Calculated properties

At the HSE06 level, Hg4SeTe3 [R3m] shows a calculated E_gap of 0.00 eV.
At the r²SCAN level, Cs₃NaRe₆(CN)₆S₈ [#53] shows a calculated E_gap of 2.35 eV.
At the r²SCAN level, NaGaGeO₄ [#82] shows a calculated E_gap of 4.06 eV.
According to HSE06+D3, Ca₂In₂SeS₄ [#164] has a calculated E_gap of 1.20 eV.